Computed values

SmBi2 (Cmcm) by r²SCAN → unit cell volume 365.5 Å³, number of atoms in the cell 12, volume per atom 30.46 Å³
trigonal AuIn2 (P-3m1, no. 164) by GGA-PBEsol → unit cell volume 67.73 Å³, number of formula units Z 1
rhombohedral bismuth ferrite (R3c, no. 161) by GGA-PBE (remark: not the ground state) → unit cell volume (hexagonal axes) 370.2 Å³, number of atoms in the cell 30
Nb2O5 (P2/m) by GGA-PBEsol → volume of the conventional unit cell (Z = 1) 95.94 Å³
TaSi4N7 (F-43m) by HSE06 → volume of the conventional unit cell (48 atoms) 541.0 Å³
orthorhombic manganese diboride (Cmmm, no. 65) by HSE06 (remark: not the ground state; doubtful: it relaxed to a cell whose proportions differ from the given one's by over 8%) → volume of the unit cell (6 atoms) 53.81 Å³, volume per atom 8.969 Å³
orthorhombic KP7 (Pbcm, no. 57) by r2SCAN+rVV10 → volume of the conventional unit cell (Z = 4) 759.7 Å³
C15 CaIr2 by PET-OMAD-S (machine-learned potential) → conventional cell volume (24 atoms) 419.2 Å³
monoclinic Sb3Al5PAs7 (Pm, no. 6) by GGA-PBEsol → cell volume V 394.7 Å³, number of formula units Z 1
CsCl-type nitinol by r²SCAN → volume of the conventional unit cell 26.68 Å³, number of atoms in the cell 2
ThRu2 (Fd-3m) by r2SCAN+rVV10 → cell volume (24 atoms) 440.6 Å³, volume per atom 18.36 Å³
tetragonal HfPd6Al (P4/mmm, no. 123) by r²SCAN → cell volume V (Z = 1) 121.2 Å³
tetragonal MoCo2Al3 (P4/mmm, no. 123) by SevenNet-0 (machine-learned potential) (remark: doubtful: it relaxed to a cell whose proportions differ from the given one's by over 8%) → cell volume V (Z = 1) 77.88 Å³, volume per atom 12.98 Å³
monoclinic Pb3CdBi (P2_1/m, no. 11) by HSE06 → volume of the conventional unit cell 302.6 Å³, number of formula units Z 2
Fe3GaAl2 (P4/mmm) by LDA → unit-cell volume 67.13 Å³, number of atoms in the cell 6
AuCu3-type YTl3 (Pm-3m, no. 221) by SevenNet-l3i5 (machine-learned potential) → unit cell volume (Z = 1) 109.2 Å³
SnGeSi6 (P-42m) by SevenNet-l3i5 (machine-learned potential) → unit cell volume (8 atoms) 179.8 Å³, volume per atom 22.47 Å³
orthorhombic BaAlCuS3 (Cmcm, no. 63) by GGA-PBEsol → volume of the conventional unit cell (Z = 4) 466.4 Å³
tetragonal CdHgSe2 (P-4m2, no. 115) by GGA-PBEsol → cell volume V 114.5 Å³, number of formula units Z 1
rock-salt CaTe (Fm-3m) by MS2 → volume of the unit cell 258.4 Å³, number of atoms in the cell 8
monoclinic GdScBr6 (C2, no. 5) by r2SCAN+rVV10 → unit cell volume 522.6 Å³, number of formula units Z 2, volume per atom 32.66 Å³
monoclinic Ag2NiPbO4 (P2/m, no. 10) by GGA-PBEsol (remark: not the ground state) → unit-cell volume (8 atoms) 110.4 Å³, volume per atom 13.80 Å³
orthorhombic GeSnO2 (Pmm2, no. 25) by rev-vdW-DF2 → volume of the unit cell (16 atoms) 258.2 Å³
rhombohedral GaSbAs2 (R-3m, no. 166) by PET-MAD-S 1.6 (machine-learned potential) → cell volume (hexagonal axes, Z = 3) 257.9 Å³
MgMn2MoO6 (Pna21) by r2SCAN+U → volume of the conventional unit cell (40 atoms) 463.2 Å³
PtNiAl3 (P3m1) by SevenNet-0 (machine-learned potential) → unit cell volume 75.63 Å³, number of atoms in the cell 5, volume per atom 15.13 Å³
monoclinic NbVSi4 (P2, no. 3) by GGA-PBE → unit-cell volume 249.5 Å³, number of formula units Z 3
hexagonal TaGe (P6_3/mmc, no. 194) by GGA-PBE → cell volume V 89.15 Å³, number of formula units Z 2
orthorhombic Sr2EuAu8Sn3 (Pnnm, no. 58) by PBE+U → unit cell volume (Z = 2) 668.6 Å³
HgAs2 (I4122) by r²SCAN → cell volume V (12 atoms) 312.1 Å³
TiNF (F-43m) by GGA-PBEsol → cell volume (12 atoms) 115.6 Å³
orthorhombic CoAgSn2 (Pmn2_1, no. 31) by PET-OMat-S (machine-learned potential) → conventional cell volume 161.1 Å³, number of formula units Z 2